Calculated properties

Ag₉Au₂Zn [P4/mmm] | r²SCAN | energy above hull (E_hull) 22 meV per atom | cohesive energy E_c 2.89 eV per atom | density of states at the Fermi energy 0.26 per eV per atom | bare Sommerfeld coefficient 7.3 mJ/(mol K²) | ρ 11.61 g/cm³ | E_form (SOC) -0.041 eV per atom
ScNiB₂ [Pnma] | r²SCAN | energy above hull (E_hull) 34 meV per atom | cohesive energy E_c 5.96 eV per atom | density of states at the Fermi energy 0.35 per eV per atom | bare Sommerfeld coefficient 3.32 mJ/(mol K²) | ρ 5.05 g/cm³
Rh₅Sn₃ [Pbam] | r²SCAN | energy above hull (E_hull) 4 meV per atom | cohesive energy E_c 5.02 eV per atom | density of states at the Fermi energy 0.69 per eV per atom | bare Sommerfeld coefficient 13.04 mJ/(mol K²) | ρ 11.31 g/cm³ | E_form (SOC) -0.393 eV per atom
ZrTa₂N [P4/nmm] | r²SCAN | energy above hull (E_hull) 36 meV per atom | cohesive energy E_c 7.54 eV per atom | density of states at the Fermi energy 0.62 per eV per atom | bare Sommerfeld coefficient 5.84 mJ/(mol K²) | ρ 12.59 g/cm³ | E_form (SOC) -0.948 eV per atom